- CoKF4 (Cmcm): r2SCAN+U mean net atomic charge of K from Bader analysis 0.91 e, mean net atomic charge of Co from Bader analysis 2.01 e, mean net atomic charge of F from Bader analysis -0.73 e
- CuAgS4 (P2/c): DFT-r2SCAN mean net atomic charge of Ag from Bader analysis 0.50 e, mean net atomic charge of Cu from Bader analysis 0.68 e, mean net atomic charge of S from Bader analysis -0.29 e
- Ru5CrSc6 (Cmmm): DFT-r2SCAN mean net atomic charge of Sc from Bader analysis 1.46 e, mean net atomic charge of Cr from Bader analysis -0.27 e, mean net atomic charge of Ru from Bader analysis -1.70 e
- Au4Pt2Ba3 (C2/m): DFT-r2SCAN mean net atomic charge of Ba from Bader analysis 1.39 e, mean net atomic charge of Pt from Bader analysis -0.85 e, mean net atomic charge of Au from Bader analysis -0.61 e
- MgLa5 (R32): DFT-r2SCAN mean net atomic charge of La from Bader analysis 0.08 e, mean net atomic charge of Mg from Bader analysis -0.42 e
- Ru2Pr5O12 (C2/m): DFT-r2SCAN mean net atomic charge of Pr from Bader analysis 2.22 e, mean net atomic charge of Ru from Bader analysis 1.96 e, mean net atomic charge of O from Bader analysis -1.25 e
- NbRu3 (I4/mmm): DFT-r2SCAN mean net atomic charge of Nb from Bader analysis 1.29 e, mean net atomic charge of Ru from Bader analysis -0.43 e
- Li2CrS3 (C2/c): DFT-r2SCAN mean net atomic charge of Li from Bader analysis 0.90 e, mean net atomic charge of Cr from Bader analysis 1.44 e, mean net atomic charge of S from Bader analysis -1.08 e
- Ca3Au2Ge4 (C2/m): DFT-r2SCAN mean net atomic charge of Ca from Bader analysis 1.45 e, mean net atomic charge of Au from Bader analysis -1.13 e, mean net atomic charge of Ge from Bader analysis -0.52 e
- CrHgKCl6 (P-31c): r2SCAN+U+rVV10 mean net atomic charge of K from Bader analysis 0.87 e, mean net atomic charge of Hg from Bader analysis 0.97 e, mean net atomic charge of Cr from Bader analysis 1.68 e, mean net atomic charge of Cl from Bader analysis -0.59 e
- ScIrGe (P4/nmm): DFT-r2SCAN mean net atomic charge of Sc from Bader analysis 1.58 e, mean net atomic charge of Ir from Bader analysis -1.07 e, mean net atomic charge of Ge from Bader analysis -0.51 e
- Hf2Nb2Zn (I4/mmm): DFT-r2SCAN mean net atomic charge of Hf from Bader analysis 0.88 e, mean net atomic charge of Nb from Bader analysis -0.33 e, mean net atomic charge of Zn from Bader analysis -1.10 e